Simulation summary

Task: estimate the DFT-PBE result for FeHfAs [Pnma].
Answer: unit cell volume (Z = 4) 179.5 Å³

Task: estimate the SevenNet-l3i5 (machine-learned potential) result for Fe$_7$MnN$_2$ [P4/mmm].
Answer: unit cell volume 101.2 Å³ and number of atoms in the cell 10

Task: estimate the DFT-r2SCAN result for CaMg3Se4 [Pm-3m].
Answer: unit cell volume (Z = 1) 176.4 Å³

Q: What does DFT-r2SCAN give for Nb$_3$Ta$_{10}$TiC$_7$ [P3]?
A: The unit cell volume is 290.0 Å³ and the number of atoms in the cell is 21.

Q: What does MACE-MPA-0 (machine-learned potential) give for ZnPb$_2$Te$_3$ [I4/mmm]?
A: The unit cell volume (12 atoms) is 390.0 Å³.

Q: What does DFT-r2SCAN give for BaIrIn6 [P4/mmm]?
A: The unit cell volume (8 atoms) is 210.1 Å³ and the volume per atom is 26.26 Å³.

Q: What does DFT-r2SCAN give for chalcopyrite silver indium ditelluride?
A: The unit cell volume (Z = 4) is 544.9 Å³.

Task: estimate the revPBE+D3 result for orthorhombic neodymium ferrite.
Answer: unit cell volume (20 atoms) 239.2 Å³

Task: estimate the DFT-PBEsol result for CaSeO$_4$ (calcium selenate) [I4$_1$/a].
Answer: unit cell volume (24 atoms) 294.6 Å³

Task: estimate the DFT-r2SCAN result for Bi$_2$YLaO$_4$Se$_2$ [Amm2].
Answer: unit cell volume (Z = 2) 376.7 Å³

Task: estimate the DFT-PBEsol result for Ni2Ge [Pnma].
Answer: unit cell volume 137.5 Å³ and number of atoms in the cell 12

Q: What does vdW-DF-C09 give for Sc$_2$AgAsSe$_2$ [I$\bar{4}$m2]?
A: The unit cell volume is 326.4 Å³, the number of atoms in the cell is 12 and the volume per atom is 27.20 Å³.

Q: What does r²SCAN+rVV10 give for LiIrPtZn [I4/mmm]?
A: The unit cell volume (16 atoms) is 215.0 Å³.

Task: estimate the SevenNet-0 (machine-learned potential) result for L21 InCo$_2$Fe.
Answer: unit cell volume 212.5 Å³ and number of formula units Z 4

Q: What does MACE-MPA-0 (machine-learned potential) give for Mg4In3Cd [P4/mmm]?
A: The unit cell volume is 184.5 Å³ and the number of formula units Z is 1.

Q: What does WC give for MgCu2 [P6/mmm]?
A: The unit cell volume (Z = 1) is 41.74 Å³ and the volume per atom is 13.91 Å³.